First-principles data

formula & space group & system & theory & thermoelectric power (TEP) at 900 K with doping of 1e+18 per cubic centimetre [μV K⁻¹] & thermoelectric power (TEP) at 900 K with doping of 1e+19 per cubic centimetre [μV K⁻¹] & thermoelectric power (TEP) at 900 K with doping of 1e+20 per cubic centimetre [μV K⁻¹] & thermoelectric power (TEP) at 900 K with doping of 1e+21 per cubic centimetre [μV K⁻¹] \\
\hline
Ba2LaSnS5 & Cmc21 & electrons & HSE06+SOC & 4 & 4 & 4 & 3 \\